Calculated properties

| Formula | Symmetry | Case | Theory | Remark | Result |
|---|---|---|---|---|---|
| bixbyite In2O3 | Ia-3 | interstitial F | HSE06 | F_i(+1) can rearrange into a lower defect; F_i can rearrange into a lower defect; shallow levels aren't counted | maximum stable charge 1 e |
| cubic BN | - | (C_B + O_N) complex | HSE06 | shallow levels aren't counted | maximum stable charge 2 e |
| AlAs | - | (O_As + Si_Al) complex | HSE06 | shallow levels aren't counted | maximum stable charge 2 e; minimum stable defect charge q 0 e |